PBEsol+DMFT predicts that Co<sub>3</sub>MoW<sub>2</sub> [Pmm2, #25] (P = 1.5 GPa) has an electronic heat capacity coefficient γ of 20.238 mJ/(mol K²).
DFT (r2SCAN) gives CdCoGd<sub>4</sub> [F-43m, #216] an energy above hull of 0.0 meV/atom, a cohesive energy of 3.81 eV/atom, a states at Fermi level of 0.66 per eV per atom, an unenhanced Sommerfeld coefficient of 9.30 mJ/(mol K²) and a density of 8.43 g/cm³.
r2SCAN, harmonic, at constant volume predicts that Ga<sub>3</sub>CoYGe [Cmcm, #63] (element: Ga) has a harmonic heat capacity at 298 K by r2SCAN of 141.6 J/(mol K).
r2SCAN+rVV10 predicts that Nb<sub>4</sub>PtCo<sub>2</sub>Se<sub>12</sub> [C2/m, #12] has an energy above hull of 0.0 meV/atom, a cohesive energy of 4.77 eV/atom, a states at Fermi level of 0.15 per eV per atom, an unenhanced Sommerfeld coefficient of 6.6 mJ/(mol K²), a density of 6.69 g/cm³ and a formation energy with spin-orbit coupling of -0.792 eV/atom.